When the yttrium rhodium oxide YRhO3 in Pnma is calculated with r2SCAN, the unit cell volume is 228.0 Å³ and the number of formula units Z is 4.
We ran r2SCAN on Cu4Zn2Sn2Se7S in P1 and found that its unit-cell volume is 362.8 Å³ and its number of atoms in the cell is 16.
We ran MEAM (force field) on wurtzite AlN in P63mc and found that its volume of the conventional unit cell (Z = 2) is 41.76 Å³.
We ran GFN1-xTB (tight binding) on SiSn in I212121 (remark: doubtful: it relaxed to a cell whose proportions differ from the given one's by over 8%) and found that its conventional cell volume is 404.4 Å³ and its number of formula units Z is 8.